Computed values

WPtS₂Se₂ in P3̄m1 by PBE+D3(BJ) → cell volume 113.9 Å³, number of atoms in the cell 6
Mg₄Ga₂N in I4₁/amd by PET-OMAD-S (machine-learned potential) → conventional cell volume 452.9 Å³, number of formula units Z 4